With r2SCAN meta-GGA, we obtain for Ca₂Mg₂GeSi (P4mm) a mean ε∞ of 15.48. With r2SCAN meta-GGA, we obtain for RbBiO₂ (C2/c) a mean ε∞ of 3.70, an orientationally averaged static dielectric constant ε(0) of 11.2, an average polar optical phonon energy ħω_po of 43 meV and a mean phonon frequency of 27 meV. With r2SCAN+rVV10 and r2SCAN, we obtain for AuIn₅Te₈ (C2) a mean ε∞ of 10.43. Calculations on SrNb₂O₆ (P-31m) with r2SCAN meta-GGA yield a mean ε∞ of 4.13. Calculations on Mg₃PN (R-3c) with r2SCAN meta-GGA yield a mean ε∞ of 7.65. Calculations on Ge₂SeS (P2₁/m) with r2SCAN meta-GGA yield a mean ε∞ of 11.80, an orientationally averaged static dielectric constant ε(0) of 18.7, an average polar optical phonon energy ħω_po of 31 meV and a mean phonon frequency of 20 meV. Calculations on Hf3GeO8 (I-42m) with r2SCAN meta-GGA yield a mean ε∞ of 4.50, an orientationally averaged static dielectric constant ε(0) of 21.8, an average polar optical phonon energy ħω_po of 67 meV and a mean phonon frequency of 48 meV.